Computed values

Q: What does r²SCAN+rVV10 give for Cs3BiO3 in P2_13, no. 198?
A: The bulk modulus B is 21 GPa.

Task: estimate the HSE06+BSE result for Li5BiF8 in C2/m.
Answer: lowest direct exciton binding energy 2.045 eV, EX (lowest bright state) 4.435 eV and refractive index at 589 nm including excitonic effects 1.612